Computed values

[DFT (r2SCAN)] Ca1 Li1 Sb1 [Pnma, #62], magnesium substituting for lithium, 1 in 8: energy of substitution = 1.35 eV
[DFT (PBEsol)] Co1 Ir1 La6 [R-3, #148], ruthenium substituting for cobalt, 1 in 4: energy of substitution = -0.39 eV
[hybrid DFT (HSE06)] Al9 Cu2 Ni2 Pt2 [P-3m1, #164], gallium substituting for aluminum (next to 6 Ni), 1 in 27: energy of substitution = 0.40 eV
[r²SCAN+D3(BJ)] H4 Mg2 Ru1 [Cmcm, #63], strontium substituting for magnesium, 1 in 16: energy of substitution = 0.22 eV
[hybrid DFT (HSE06)] Ag1 Ga1 Sc2 [Fm-3m, #225], lead substituting for gallium, 1 in 8: energy of substitution = 0.48 eV
[SOGGA] WC-type tantalum mononitride, nickel substituting for tantalum, 1 in 18 (remark: doubtful: it includes the strain energy of another functional's geometry): energy of substitution = 3.53 eV
[DFT (PBEsol)] La1 N4 Ta2 [Cmcm, #63], lutetium substituting for lanthanum, 1 in 6: energy of substitution = -0.22 eV
[hybrid DFT (HSE06)] arsenic pentaselenide [Fdd2, #43], iodine substituting for selenium (next to 1 As and 1 Se), 1 in 20 (remark: doubtful: it includes the strain energy of another functional's geometry): energy of substitution = 0.96 eV